DFT results

HSE06 predicts that a (100) film of V5Mo2 (about 9 Å thick ({332} on the underlying cubic axes), with Cr for the outermost V) has a density of states within about 0.2 eV of the Fermi level of 0.621 states/eV per atom. HSE06 + SOC predicts that electrons in Mg2ZnMoO6 (space group R3) has a Seebeck coefficient at 600 K (doping 1e+18 per cm³) of -815 μV/K, a Seebeck coefficient at 600 K (doping 1e+19 per cm³) of -616 μV/K, a Seebeck coefficient at 600 K (doping 1e+20 per cm³) of -418 μV/K and a Seebeck coefficient at 600 K (doping 1e+21 per cm³) of -220 μV/K. r²SCAN gives BaCuAs2 (space group Fmm2) an absorption of a small sphere in water (400 to 700 nm) of 13 μm²/μm³ and an absorption of a small sphere in water (700 to 1350 nm) of 7.7 μm²/μm³. HSE06 predicts that the V$_\text{Te}$ defect in ordered Hg$_{0.25}$Cd$_{0.75}$Te (space group I$\bar{4}$2m, no. 121) (remark: further charges may be stable) has a transition level above valence band (+2/0) of 0.75 eV and a transition level below conduction band (+2/0) of 0.40 eV.